Computed values

We ran r²SCAN with HSE06 band edges on an O substitutional on As (O$_\text{As}$) in CuPt-ordered GaAs$_{0.5}$P$_{0.5}$ (at the defect's most favorable μ limit) (remark: further charges may be stable) and found that its formation energy for E$_{F}$ in the middle of the band gap is 2.37 eV.

When Co$_{7}$Pd (P$\bar{6}$m2, No. 187) is calculated with r2SCAN, the bare conduction-electron plasma energy E$_{p}$ is 6.32 eV, the lowest bare plasma energy over all polarisations is 6.17 eV, the −ε$_{1}$/ε$_{2}$ at 633 nm is 0.29, the solar absorptance of an opaque sample is 30 %, the daylight transmittance of a 10 nm film is 13 % and the width of the hyperbolic frequency range is 0.00 eV.

When LaAgOSe (P4/nmm, No. 129) (uniaxial [001] strain of +2%) is calculated with r2SCAN, the static k value is 23.

We ran r²SCAN+U on Rb$_{2}$MoF$_{7}$ (Pmn2$_{1}$, No. 31) and found that its principal component of the electric field gradient at the molybdenum site is 21.3 ×10²¹ V/m², its EFG asymmetry parameter η at the Mo site is 0.37, its Mo quadrupolar coupling constant C$_{Q}$ (absolute value) is 11.4 MHz and its Mo NQR frequency ν$_{NQR}$ (highest line) is 3.32 MHz.

We ran r2SCAN on PbCuAsO$_{4}$ (P$\bar{1}$, No. 2) (calculated at 600 K) and found that its 50% quantile of the κ$_{L}$-weighted phonon frequency distribution is 31 cm⁻¹ and its 90% quantile of the κ$_{L}$-weighted phonon frequency distribution is 202 cm⁻¹.

When HgWO$_{4}$ (mercuric tungstate) (C2/c, No. 15) is calculated with r2SCAN, the average Hg Bader charge is 1.20 e, the average W Bader charge is 3.04 e and the average O Bader charge is -1.06 e.

We ran r²SCAN+rVV10 on diindium pentatelluride(I) (Cc, No. 9) and found that its electron effective mass m* is 0.32 m_e.

We ran PBEsol on the (111) surface of Fe3Sn (Pm-3m) (4.3 Å film) (remark: doubtful) and found that its DOS within ~0.2 eV of E$_{F}$ is 1.140 states/eV per atom and its spin polarisation of the electronic states near the Fermi level is -62.00 %.

When Na2InSbI6 (R3) is calculated with HSE06 (remark: without LO-TO splitting), the top zone-centre optical mode is 144 cm⁻¹.

We ran r2SCAN on Ru$_{2}$HfGa (P4/mmm, No. 123) and found that its formation energy from the elements is -0.6 eV/atom.

When a film of Hf(0001) on tetragonal BaTiO$_{3}$(100) is calculated with r²SCAN+rVV10 (remark: this method failed a lab check: work of separation), the ideal work of separation (W$_{sep}$) is 3.18 J m-2.

We ran r2SCAN on Mn$_{3}$Ni$_{12}$Cu (P4/mmm, No. 123) and found that its maximum atomic magnetic moment μ$_{max}$ is 3.53 Bohr magnetons, its J$_{s}$ is 1.23 T, its spin polarization ratio at the Fermi energy (absolute value) is 60 % and its FM stabilisation energy against the most favourable competing order is 7 meV per magnetic atom.

We ran r2SCAN on the (10$\bar{1}$0) CaZn$_{5}$ surface (P6/mmm, No. 191) (terminated by a half layer of CaZn, with Zn beneath) and found that its work function Φ is 3.0 eV.

We ran PBEsol on the (210) VNiGe surface (Pnma, No. 62) (nonmagnetic calculation) and found that its E$_{surf}$ is 1.9 J m-2.

When ErMo$_{15}$C$_{8}$ (Cm, No. 8) is calculated with r2SCAN, the bulk modulus is 271 GPa.

We ran r2SCAN on Al2Cr4Se9 (P-3c1) and found that its principal component of the electric field gradient at the aluminum site is 0.196 ×10²¹ V/m², its EFG asymmetry parameter η at the Al site is 0.00, its Al quadrupolar coupling constant C$_{Q}$ (absolute value) is 0.696 MHz and its Al NQR frequency ν$_{NQR}$ (highest line) is 0.209 MHz.

When MnPO$_{3}$F·2H$_{2}$O (P$\bar{1}$, No. 2) is calculated with r²SCAN+U+rVV10, the ω$_{max}$ is 3677 cm⁻¹, the highest LO phonon frequency at Γ is 3677 cm⁻¹, the mean phonon frequency is 847 cm⁻¹, the T$_{D}$ derived from the average phonon frequency is 1625 K, the max. phononic bandgap width is 1641 cm⁻¹ and the ZPVE is 157.6 meV per atom.

When a N interstitial (N$_\text{i}$) in zinc-blende Ge$_{0.5}$Si$_{0.5}$ (at the defect's most favorable μ limit) is calculated with r²SCAN with HSE06 band edges, the formation energy for E$_{F}$ in the middle of the band gap is 3.71 eV.

When ordered LaIr$_{2}$Sn$_{0.5}$Si$_{1.5}$ (P$\bar{4}$m2, No. 115) is calculated with r2SCAN, the bandgap calculated with spin–orbit coupling (SOC) is 0.00 eV.

We ran r2SCAN on K$_{3}$O(NO$_{2}$) (I4cm, No. 108) and found that its longitudinal e$_{max}$ is 0.24 C/m², its longitudinal d$_{max}$ is 5.8 pC/N, its maximum shear piezoelectric response d$_{shear}$ is 6.7 pC/N, its magnitude of the hydrostatic piezoelectric strain constant is 0.9 pC/N, its maximum g$_{33}$ over all directions is 65.6 mV m/N and its maximum piezoelectric coupling k² for the thickness mode is 1.2 %.

We ran PBEsol+DMFT at 600 K, paramagnetic on MnCu$_{5}$ (C2/m, No. 12) (double counting: following, bands: pbesol, kelvin: 600) and found that its calculated paramagnetic-phase band gap from dynamical mean-field theory is 0.0 eV, its largest long-time local moment (z component, paramagnetic DMFT) is 4.30 Bohr magnetons and its maximum instantaneous local moment along a single axis (DMFT) is 4.41 Bohr magnetons.

We ran r2SCAN on Ca2Pd4Zn3 (Cmce) and found that its number of electrons in occupied 4d states per Pd atom is 9.6, its Pd 4d-band center vs. E$_{F}$ (occupied states) is -2.98 eV, its number of electrons in occupied 3d states per Zn atom is 10 and its Zn 3d-band center vs. E$_{F}$ (occupied states) is -7.23 eV.

We ran r2SCAN on TiNb$_{2}$C$_{3}$ (P$\bar{3}$m1, No. 164) and found that its ρ is 6.85 g/cm^3, its signed distance to the hull of all other phases (positive above) is 10 meV per atom, its E$_{coh}$ per atom is 7.50 eV/atom and its density of states at the Fermi level is 0.31 per eV per atom.

We ran r2SCAN on the (101) surface of TiWB (Cmcm) and found that its E$_{surf}$ is 3.1 J m-2.